Computed values

At the r²SCAN+rVV10 level, glassy As37Ga23S40 (remark: a learned potential made the glass) shows a volumetric mass density of 3.85 g/cm3.

According to r2SCAN, InMgAg2S4 [I-4] has a Drude plasma frequency of 1.85 eV, a square root of the mean-square Fermi velocity of 1.85 ×10⁵ m/s, a ρ·λ of 29.9 ×10⁻¹⁶ Ω m², a smallest principal plasma frequency of 1.83 eV, a highest plasma frequency ω_p in any direction of 1.91 eV and a figure of merit ρλ along the optimal transport axis of 28.5 ×10⁻¹⁶ Ω m².

At the r²SCAN+rVV10 level, Ce4C2IBr4 [C2/m] shows a V_zz at the C nucleus of -2.19 ×10²¹ V/m², an electric field gradient asymmetry η at the carbon nucleus of 0.09, a V_zz at the I nucleus of -17.3 ×10²¹ V/m², an electric field gradient asymmetry η at the iodine nucleus of 0.91, an absolute value of eQV_zz/h at the iodine nucleus of 288 MHz and a max. NQR freq. (I) of 77.2 MHz.

At the r2SCAN level, Ga2AgPd2Y [P-3m1] shows a formation energy from the elements of -0.7 eV per atom.